DFT results

- La₂PdAu (space group P2₁/m): DFT (r2SCAN) E_above_hull 8 meV per atom, E_coh 4.71 eV/atom, DOS(EF) 0.90 per eV per atom, bare Sommerfeld coefficient 8.52 mJ/(mol K²), crystal density 9.03 g cm⁻³, formation energy with SOC -0.879 eV/atom